At the LDA+SOC level, Lu₃CaSe₄ [Cmmm, orthorhombic] shows a calculated band gap of 0.00 eV. According to optB86b-vdW, the (0 1 0) surface plane of Al₂GaP₂Sb [Cm, monoclinic] (thickness t = 4.0 Å) has a calculated band gap of 1.88 eV. At the r2SCAN+rVV10 level, HgPu2Br6 [C2/m] shows a calculated band gap of 0.85 eV. As measured, LaSb2 (Cmce) has a band gap of 0 eV (a metal, no gap). At the HSEsol level, LaSb₂ [P4/nmm, tetragonal] shows a calculated band gap of 0.00 eV.